Crystal, Symmetry, Case, Theory, Remark, Result
BiMnWO₆, No. 9, at 600 K, r2SCAN+U, -, frequency at 50% cumulative lattice thermal conductivity 48 cm⁻¹; frequency at 90% cumulative lattice thermal conductivity 310 cm⁻¹
NbPd2, Immm, -, r²SCAN, without LO-TO splitting, highest optical phonon frequency at Γ 195 cm⁻¹
Ag₂HgGeSe₂S₂, No. 42, electrons in the conduction band, r2SCAN + spin-orbit coupling, "The undoped crystal's own electrons and holes change the coefficient by 10 μV/K or more up to 10¹⁸ per cm³ at 600 K and up to 10¹⁹ at 900 K, and the second set's often at heavier doping and lower temperature too. Those values hang on the gap, and on giving electrons and holes the same relaxation time. r2SCAN usually makes a gap too narrow. HSE06 gives these bands a gap of 0.82 eV", peak relaxation-time-normalized power factor at 300 K 0.94 ×10¹⁰ W/(m K² s); peak relaxation-time-normalized power factor at 600 K 3.0 ×10¹⁰ W/(m K² s); peak relaxation-time-normalized power factor at 900 K 7.9 ×10¹⁰ W/(m K² s)
YFe₂Co₂B, No. 35, -, r²SCAN, -, "Drude plasma frequency 1.64 eV; r.m.s. Fermi speed 1.91 ×10⁵ m/s; ρ0 × λ 40.2 ×10⁻¹⁶ Ω m²; ωp,min 1.09 eV; largest intraband plasma frequency 1.86 eV; resistivity × MFP along the best axis 29.0 ×10⁻¹⁶ Ω m²"